Calculated properties

r2SCAN+rVV10 predicts that Sr2PdAuIn4 in Amm2 has a volume per atom of 24.7 A^3/atom.

r2SCAN+rVV10 predicts that trigonal NaTlBi2 in No. 164 has a volume per atom of 33.2 A^3/atom.

DFT (r2SCAN) gives tetragonal Ba3Y2O5F2 in No. 139 a volume per atom of 18.1 A^3/atom.

DFT (r2SCAN) gives rhombohedral Pb4CdTe5 in No. 166 a volume per atom of 33.4 A^3/atom.